DFT results

Sc3HfCu2 in P4/mmm, (110) face, 9.0 Å slab / r2SCAN+SOC / DOS within ~0.2 eV of EF 1.023 states/eV per atom
AgCu2Cl4 in P-42m, at 4 GPa / DFT-PBEsol (remark: doubtful: the average over energy may be far from the value at the Fermi level itself, and can even change the other way) / DOS within ~0.2 eV of EF 0.941 states/eV per atom
TaRhPdAg in Pmmm / HSE12 / DOS within ~0.2 eV of EF 0.731 states/eV per atom / ⟨vF⟩ 3.777 10⁵ m/s
Nb2V3Fe in R-3m, biaxial ε∥ = -0.8%, (0001) plane / DFT-r2SCAN / DOS within ~0.2 eV of EF 0.850 states/eV per atom / strain energy Es 1.697 meV per atom / mean biaxial stress (tension positive) -2.162 GPa